First-principles data

SrPd(SO4)2 (space group R-3, #148) / r²SCAN / pressure derivative of the band gap: 4.9 meV/GPa / calculated derivative of the band gap with respect to ln V: -0.32 eV / calculated direct band gap deformation potential ∂Eg,dir/∂ln V: -0.38 eV / log-log slope of magnetic moment versus volume: 0.01 / bulk modulus: 65.6 GPa
AgPS2 (space group C2/c, #15) / r²SCAN / pressure derivative of the band gap: -124 meV/GPa / calculated derivative of the band gap with respect to ln V: 2.42 eV / calculated direct band gap deformation potential ∂Eg,dir/∂ln V: 1.07 eV / bulk modulus: 19.4 GPa
Na3ErCl6 (space group P21/c) / r²SCAN+rVV10 (remark: 4f levels left out) / pressure derivative of the band gap: -29.1 meV/GPa / calculated derivative of the band gap with respect to ln V: 0.73 eV / calculated direct band gap deformation potential ∂Eg,dir/∂ln V: 0.75 eV / bulk modulus: 25.0 GPa
In2SiSe3 (space group P-1, #2) / r²SCAN+rVV10 / pressure derivative of the band gap: -160 meV/GPa / calculated derivative of the band gap with respect to ln V: 2.97 eV / calculated direct band gap deformation potential ∂Eg,dir/∂ln V: 2.91 eV / bulk modulus: 18.6 GPa
BaMnV2O8 (space group C2/m, #12) / r²SCAN+U / pressure derivative of the band gap: 45.1 meV/GPa / calculated derivative of the band gap with respect to ln V: -2.23 eV / calculated direct band gap deformation potential ∂Eg,dir/∂ln V: -2.32 eV / log-log slope of magnetic moment versus volume: 0.04 / bulk modulus: 49.5 GPa
GaV2O6 (space group Cm, #8) / r²SCAN+U / pressure derivative of the band gap: -30.0 meV/GPa / calculated derivative of the band gap with respect to ln V: 1.89 eV / calculated direct band gap deformation potential ∂Eg,dir/∂ln V: 1.50 eV / log-log slope of magnetic moment versus volume: 0.00 / bulk modulus: 63.0 GPa
Mg2Ga2Se3S2 (space group P-3m1) / r²SCAN+rVV10 / pressure derivative of the band gap: 73.0 meV/GPa / calculated derivative of the band gap with respect to ln V: -2.84 eV / calculated direct band gap deformation potential ∂Eg,dir/∂ln V: -2.84 eV / bulk modulus: 38.8 GPa
Rb2PdSe2 (space group Immm, #71) / r²SCAN+rVV10 / pressure derivative of the band gap: 7.2 meV/GPa / calculated derivative of the band gap with respect to ln V: -0.23 eV / calculated direct band gap deformation potential ∂Eg,dir/∂ln V: -0.91 eV / bulk modulus: 31.8 GPa
C10H12O4N2 (space group P-1) / r²SCAN+rVV10 / pressure derivative of the band gap: -138 meV/GPa / calculated derivative of the band gap with respect to ln V: 2.18 eV / calculated direct band gap deformation potential ∂Eg,dir/∂ln V: 2.26 eV / bulk modulus: 15.8 GPa
Ag5BiF8 (space group I-4m2, #119) / r²SCAN / pressure derivative of the band gap: -26.9 meV/GPa / calculated derivative of the band gap with respect to ln V: 2.14 eV / calculated direct band gap deformation potential ∂Eg,dir/∂ln V: 1.97 eV / bulk modulus: 79.7 GPa
PrPtF7 (space group P21/c) / r²SCAN (remark: 4f levels left out) / pressure derivative of the band gap: 22.9 meV/GPa / calculated derivative of the band gap with respect to ln V: -0.97 eV / calculated direct band gap deformation potential ∂Eg,dir/∂ln V: -1.26 eV / bulk modulus: 42.3 GPa
ordered Mg0.25Zn0.75S (space group P-43m, #215) / r²SCAN / pressure derivative of the band gap: 62.1 meV/GPa / calculated derivative of the band gap with respect to ln V: -4.54 eV / calculated direct band gap deformation potential ∂Eg,dir/∂ln V: -4.54 eV / bulk modulus: 73.2 GPa
CuGaSeS (space group I212121) / r²SCAN / pressure derivative of the band gap: 64.4 meV/GPa / calculated derivative of the band gap with respect to ln V: -4.97 eV / calculated direct band gap deformation potential ∂Eg,dir/∂ln V: -4.97 eV / bulk modulus: 77.3 GPa
C2H2Cl2N2PbS2 (space group P2_12_12_1, #19) / r²SCAN+rVV10 / pressure derivative of the band gap: -153 meV/GPa / calculated derivative of the band gap with respect to ln V: 2.92 eV / bulk modulus: 19.2 GPa
Li4Ba3As4 (space group Immm, #71) / r²SCAN / pressure derivative of the band gap: -22.5 meV/GPa / calculated derivative of the band gap with respect to ln V: 0.86 eV / calculated direct band gap deformation potential ∂Eg,dir/∂ln V: 0.83 eV / bulk modulus: 38.4 GPa
tin(IV) iodate (Sn(IO3)4) (space group P-1, #2) / r²SCAN+rVV10 / pressure derivative of the band gap: 8.1 meV/GPa / calculated derivative of the band gap with respect to ln V: -0.33 eV / calculated direct band gap deformation potential ∂Eg,dir/∂ln V: -1.17 eV / bulk modulus: 40.7 GPa